Computed values

According to HSE, KHg(CN)$_2$I in #63 has a calculated minimum direct band gap of 3.68 eV, a calculated E$_{gap}$ with SO coupling of 3.23 eV and a calculated min. direct gap (incl. SOC) of 3.37 eV. At the r2SCAN shifted to the HSE06 gap level, Ca4TbO(BO3)3 in Cm (remark: 4f levels left out) shows an absorption threshold for vertical transitions at α = 1 μm⁻¹ of 6.92 eV, a calculated offset of the absorption onset above the band gap of 0.71 eV, an absorption threshold for vertical transitions at α = 10 μm⁻¹ of 7.56 eV, a direct absorption coefficient at 589 nm of 0.00 per μm and an ideal solar conversion efficiency of a 0.5 micron thick PV cell without phonon-assisted absorption of 0.0 %.